Simulation summary

ABW-type RbAlSiO₄, holes | r²SCAN + spin-orbit coupling | thermopower S with 1e+18 carriers/cm³ at 600 K 777 μV/K | thermopower S with 1e+19 carriers/cm³ at 600 K 578 μV/K | thermopower S with 1e+20 carriers/cm³ at 600 K 381 μV/K | thermopower S with 1e+21 carriers/cm³ at 600 K 187 μV/K
rutile TiO2 (space group P42/mnm), Na on Ti's site | r²SCAN with HSE06 band edges (remark: further charges may be stable) | (+1/-3) defect level above the top of the valence band 0.54 eV | (+1/-3) defect level below the bottom of the conduction band 2.84 eV
Ca₂V₂O₇(O₂) (space group C2/c, monoclinic) | HSE | calculated E_gap 4.1 eV
C₂₀H₈CoN₆S₈ (space group P-1, triclinic) | r²SCAN+rVV10 | effective density of states for holes at T = 300 K 3.8e+20 cm⁻³ | spacing between the uppermost valence band and the next one of like spin 0.14 eV | absolute energy difference between the majority- and minority-spin VBMs 0.02 eV